Calculated properties

We ran r2SCAN+rVV10 with HSE06 band edges on a Ni(111)/monazite-type LaPO₄(010) stack and found that its n-type Schottky barrier is 3.53 eV.

When BiY₈Sb₅ in #82 is calculated with r2SCAN+rVV10, the Bader partial charge averaged over Y sites is 1.48 e, the Bader partial charge averaged over Bi sites is -1.87 e and the Bader partial charge averaged over Sb sites is -2.00 e.

We ran r2SCAN with HSE06 band edges on Tm on Mg's site in magnesite (MgCO3) in R-3c (in the growth that favours it most) and found that its formation energy at the VBM for charge state +1 is -2.63 eV, its formation energy at the VBM for charge state 0 is 3.09 eV and its formation energy at the VBM for charge state -1 is 9.06 eV.

We ran a dielectric-dependent hybrid + spin-orbit coupling on the BaₓSr₁₋ₓHfO₃ (x = 0.5)/PbSnO₃ heterojunction on a (001) PbSnO₃ substrate and found that its valence band step from PbSnO₃ to Ba₀.₅Sr₀.₅HfO₃ is -0.965 eV, its computed band gap Eg of Ba₀.₅Sr₀.₅HfO₃ is 6.009 eV and its computed band gap Eg of PbSnO₃ is 3.003 eV.

When Zn₆Mg₆Ca in #71 is calculated with r²SCAN, the ρλ along the worst axis is 15.1 ×10⁻¹⁶ Ω m².

We ran r²SCAN on Ni₁₆La₇ in #121 and found that its electrical resistivity at 300 K is 170.0 μΩ·cm.

When Zn₂Au₄Ca₂Ba₃ in #164 is calculated with r²SCAN, the volume-normalized absorption cross section of a small nanosphere in water (400–700 nm) is 45 μm²/μm³ and the volume-normalized absorption cross section of a small nanosphere in water (700–1350 nm) is 5.1 μm²/μm³.

When InAg₃ in #139 is calculated with r²SCAN, the density of states at the Fermi level is 0.27 per eV per atom.

When Si₂SeO₃ in #5 is calculated with GGA-PBEsol, the orientationally averaged electronic relative permittivity εr,∞ is 3.119 and the directionally averaged long-wavelength refractive index is 1.766.

When Brᵢ in Si₃₃.₃₃O₆₆.₆₇ glass is calculated with HSE06 (remark: this method failed its lab check; a learned potential made the glass; HSE06 spreads holes too much in silica), the site-to-site standard deviation of the ε(+1/0) transition level relative to the valence band maximum is 0.30 eV and the site-to-site standard deviation of the ε(0/-1) transition level relative to the valence band maximum is 0.19 eV.

We ran BEEF-vdW on neutral V_Ir in CoIr in #141 (calculated in a cell of 36 atoms) and found that its density of states N(E) averaged over approximately EF ± 0.4 eV is 1.320 states/eV per atom, its spin polarization near the Fermi level is -17.82 % and its largest local magnetic moment (spin contribution) is 1.221 μB.

When HgSn₅Se₆ in #12 is calculated with HSE06, the computed bandgap is 0.00 eV.

We ran HSE06 with spin-orbit coupling on beta-HgS in F-43m and found that its signed inversion gap at the HSE06 level (positive if normal, negative if inverted) is 0.32 eV.

When PtNiHfSc in #216 is calculated with r²SCAN, the cell volume per atom is 16.9 Å^3/atom.

When HgMgSe₂ in #12 is calculated with GGA-PBEsol, the formation energy is -0.64 eV atom⁻¹.

We ran r2SCAN+U on Fe₃MgSr₄O₁₂ in #229 (remark: metallic, and in good metals electrons carry most of the heat) and found that its K/μ is 1.55, its longitudinal sound velocity is 7.03 km/s, its shear sound velocity is 4.14 km/s, its average sound speed v_avg is 4.58 km/s, its Debye temperature θD is 605 K and its minimum lattice thermal conductivity κ_min is 1.7 W/mK.

When NiK₂P₂ in #63 (300 K) is calculated with r²SCAN, the lattice thermal conductivity along the a axis within a single 100 nm grain is 1.2 W/mK, the phonon thermal conductivity in the b direction inside one 100 nm grain is 0.89 W/mK and the intragrain lattice thermal conductivity along c for a grain size of 100 nm is 1.9 W/mK.

When ZnCuIrCa in #160 is calculated with GGA-PBEsol, the cell volume per atom is 19.1 Å^3/atom.

We ran r2SCAN + spin-orbit coupling on TaMnIrPt in Pmmm and found that its Pt orbital moment for magnetization along the c axis is 0.012 μB.

We ran r²SCAN on Ba₇Sr₈TaO₃₂ in #1 (remark: the magnetic order is undecided) and found that its largest atomic magnetic moment is 0.66 μB, its μ0M is 0.02 T and its energy by which FM order is favored over the best competing order is 0.0 meV per magnetic atom.

We ran r²SCAN on GaSc in #65 and found that its unscreened free-carrier plasma energy ħω_p is 3.59 eV, its minimum Drude plasma frequency over polarization directions is 3.25 eV, its lowest plasmon frequency is 14.34 eV, its total solar absorptance of an opaque surface is 46 %, its daylight transmission at 10 nm thickness is 21 % and its energy width ΔE of the hyperbolic window is 0.00 eV.

We ran r²SCAN on Al₃TiSc₂ in #74 and found that its mean-field transition temperature TMF is 314 K, its Weiss temperature θW is 207 K, its bandwidth of the spin-wave dispersion is 212 meV and its maximum magnon propagation speed is 37 km/s.

When Al₈Mn₃Nb in #47 (without spin polarization) is calculated with r²SCAN, the volumetric mass density is 4.76 g/cc, the atomisation energy per atom is 3.85 eV atom⁻¹ and the density of states at the Fermi level is 1.225 per eV per atom.

When Au₂CaBa₂ in #127 is calculated with r²SCAN, the computed SOC-corrected band gap is 0.00 eV.